Calculations on güggenite (Cu2MgO3) with r2SCAN yield a copper electric field gradient (Vzz) of -7.56 ×10²¹ V/m², a copper electric field gradient (EFG) asymmetry parameter of 0.38, a modulus of the copper nuclear quadrupole coupling e²Qq/h of 40.2 MHz, a highest zero-field quadrupole resonance frequency of the Cu nuclei of 20.6 MHz, a magnesium electric field gradient (Vzz) of -1.57 ×10²¹ V/m² and a magnesium electric field gradient (EFG) asymmetry parameter of 0.40.
With r2SCAN, we obtain for orthorhombic distrontium stannate (space group Cmce) an electron DOS effective mass of 0.40 m_0, a conduction-band effective DOS at 300 K of 6.4e+18 cm^-3, an energy separation to the next conduction band of 2.08 eV, a hole mass of 5.6 m_0, a density of states effective mass of holes of 7.9 m_0 and a NV (300 K) of 5.6e+20 cm^-3.
Calculations on orthorhombic Zr6Ru5Pd (space group Immm) with r2SCAN yield a reflectance trough wavelength of 520 nm and a reflectivity at the bottom of the spectral dip of 45 %.
With PBEsol, we obtain for monoclinic ordered Cs0.5Rb1.5TlInTe2 (space group Pm) (remark: without LO-TO splitting) an ω_max(Γ) of 126 cm-1.
With r2SCAN with spin–orbit coupling, we obtain for HfTe3O8 (space group Ia-3) a hole-band spin splitting of 0.00 meV, a valence-band spin-splitting coefficient α of 0.00 eV Å, a spin-splitting energy ΔE (CB) of 0.00 meV and a spin-splitting strength α in the conduction band of 0.00 eV Å.
With r2SCAN, we obtain for hexagonal BaEu6H2Si3B6O26 (space group P6mm) a fully spin-polarised energy range at the top of the valence band of 0.26 eV and an onset of opposite-spin states above the bottom of the conduction band of 3.88 eV.
With r2SCAN+rVV10 with HSE06 band edges, we obtain for F-43m ZnSe(110) on P63/mmc WSe2(0001) a ΔEv (ZnSe relative to WSe2) of -0.98 eV and a ΔEc (ZnSe relative to WSe2) of -0.05 eV.
Calculations on monoclinic PdGeSeS2 (space group C2/m) (at a temperature of 600 K) with r2SCAN+rVV10 yield a single-grain lattice thermal conductivity κl (a axis, 100 nm grain) of 0.61 W/m-K, a κL along b in a single 100 nm grain of 12 W/m-K and a lattice thermal conductivity along the c axis within a single 100 nm grain of 0.56 W/m-K.
With HSE06 with spin–orbit coupling, we obtain for Zn0.1875Cd0.8125Se/Cd0.5Mg0.5S0.3125Se0.6875 on InP(001) a ΔEc (Cd0.5Mg0.5S0.3125Se0.6875 relative to Zn0.1875Cd0.8125Se) of 0.498 eV, a ΔEv (Zn0.1875Cd0.8125Se relative to Cd0.5Mg0.5S0.3125Se0.6875) of 0.525 eV, a calculated band gap Eg of Zn0.1875Cd0.8125Se of 1.46 eV and a calculated band gap Eg of Cd0.5Mg0.5S0.3125Se0.6875 of 2.48 eV.
Calculations on monoclinic MgNiAs2O7 (space group P2_1/c) with r2SCAN+U yield an energy offset ΔE to the next same-spin valence band of 0.00 eV.
With PBEsol, we obtain for rhombohedral LiIrSSe (space group R3m) a cell volume per atom of 20.8 Å3/atom.
With HSE06, we obtain for monoclinic KPbBiSe3 (space group P2_1/m) a calculated bandgap of 1.46 eV. In the lab, KPbBiSe3 (cubic, Fm-3m) shows a band gap of 0.58 eV.
Calculations on Li2CuBiS4 (space group I-42m) with HSE06 (remark: doubtful: it includes the strain energy of another functional's geometry) yield a formation energy from the elements of -0.59 eV/atom.
Calculations on monoclinic AuBr2Cl (space group P2_1/c) with r2SCAN+rVV10 yield a formation energy from the elements of -0.26 eV/atom.
With r2SCAN, we obtain for tetragonal La2CoAuC (space group P4/mmm) a density of states at the Fermi energy of 0.46 per eV per atom.
Calculations on W on Ta's site in corundum-type Mg4Ta2O9 (space group P-3c1) with r2SCAN with HSE06 band edges yield an unpaired-spin count for q = +1 of 0.00, an unpaired-spin count for q = 0 of 1, an unpaired-spin count for q = -1 of 0.00 and an unpaired-spin count for q = -2 of 1.
Calculations on a F self-interstitial in monoclinic SbO2F (space group Cc) with r2SCAN with HSE06 band edges (remark: further charges may be stable) yield an E_ZPL (hole capture, initial charge -1) of 1.77 eV, a reorganization energy for hole capture by the q = -1 defect of 0.93 eV, a mean phonon energy of the q → q + 1 hole-capture transition with q = -1 of 21 meV, a lower-bound Huang-Rhys factor for capture of a hole by the defect with charge -1 of 43.9, a classical barrier for nonradiative hole capture in charge state -1 of 0.19 eV and a luminescence band maximum for radiative capture of a hole by the defect with charge -1 of 0.84 eV.
With LDA, we obtain for monoclinic Ag2NiPbO4 (space group P2/m) (remark: not the ground state) a density of electronic states g(E) within roughly 0.2 eV on either side of the Fermi level of 0.211 states/eV per atom, a spin polarization around the Fermi energy of 76.86 % and a largest local spin magnetic moment μ_spin of 1.402 Bohr magnetons.
Calculations on monoclinic ordered CsNaMg0.5Zn0.5O2 (space group C2) with r2SCAN yield a calculated bandgap of 3.32 eV.
With HSEsol, we obtain for HfSnO4 (space group I41/amd) a calculated bandgap of 4.10 eV.
With r2SCAN, we obtain for orthorhombic Ba3Mg8Zn3 (space group Immm) a shear modulus of 13.7 GPa, a modulus of elasticity of 35.1 GPa, a Poisson's ratio ν of 0.28, a density ρ of 3.27 g/cm3, a bulk modulus under hydrostatic loading of 25.1 GPa and a universal anisotropy index A^U of 1.1.
Calculations on triclinic HgGeF5 (space group P-1) with r2SCAN+rVV10 yield an average Bader volume of Hg of 23.5 Å3, an average Bader volume of Ge of 5.5 Å3 and an average Bader volume of F of 14.2 Å3.
With r2SCAN, we obtain for LaZn2Al2 (space group I4/mmm) a total magnetic moment per atom of 0.00 μB/atom.
With r2SCAN, we obtain for cubic Ti2Rh6H (space group Fm-3m) a Rh–H nearest-neighbor distance of 1.94 Å and a Ti–Rh nearest-neighbor distance of 2.72 Å.
With r2SCAN, we obtain for hilgardite-1A (Ca2B5O9Cl·H2O) (space group P1) a shear modulus of 51.9 GPa, a modulus of elasticity of 130 GPa, a Poisson's ratio ν of 0.25, a density ρ of 2.68 g/cm3, a bulk modulus under hydrostatic loading of 85.0 GPa and a universal anisotropy index A^U of 1.1. In experiments on it, the density is 2.72 g/cm³ (parahilgardite, calculated from X-ray cell).
With SOGGA11, we obtain for rhombohedral Ga5Al2As4Sb3 (space group R3m) a cell volume per atom of 25.4 Å3/atom.
Calculations on tetragonal HfTaGa6 (space group P4/mmm) with r2SCAN yield a plasma frequency of 3.60 eV, an rms electron group velocity at EF of 7.22 ×10⁵ m/s, a ρ·λ of 28.6 ×10⁻¹⁶ Ω m², an ωp,min of 3.22 eV, a Drude plasma energy (maximum over directions) of 3.77 eV and a resistivity–mean free path product along the best axis of 26.1 ×10⁻¹⁶ Ω m².
With r2SCAN, we obtain for orthorhombic ordered Ba0.5Sr0.5Si (space group Amm2) an elastic stiffness constant C11 of 87.0 GPa, an elastic stiffness constant C12 of 21.7 GPa, an elastic stiffness constant C13 of 17.5 GPa, an elastic stiffness constant C22 of 81.6 GPa, an elastic stiffness constant C23 of 29.2 GPa and an elastic stiffness constant C33 of 58.0 GPa.
Calculations on thortveitite (scandium pyrosilicate) (space group C2/m) (+3% equibiaxial strain in (100)) with r2SCAN (remark: without LO-TO splitting) yield an ω_max(Γ) of 1151 cm-1.
Calculations on In on Cu's site in CuAuIn2S4 (space group Fmm2) (in the growth that favours it most) with r2SCAN with HSE06 band edges (remark: further charges may be stable) yield a ΔHf (EF = E_VBM + Eg/2) of 0.66 eV.
With r2SCAN, we obtain for Ba6Mg11F34 (space group P-1) a ∂Eg/∂p of 60.4 meV/GPa, a calculated slope of Eg versus the natural logarithm of volume of -4.03 eV, a calculated change in the smallest direct energy gap per unit volumetric strain of -3.96 eV and a bulk modulus under hydrostatic loading of 66.7 GPa.
Calculations on cubic IrAsTe (space group P2_13) with r2SCAN yield a phonon cutoff frequency of 261 cm-1, an ωLO,max at Γ of 256 cm-1, a DOS-weighted average phonon frequency ωav of 177 cm-1, a Debye temperature from the mean phonon frequency of 340 K, a width of the largest phonon bandgap of 18 cm-1 and a vibrational zero-point energy of 32.9 meV atom⁻¹.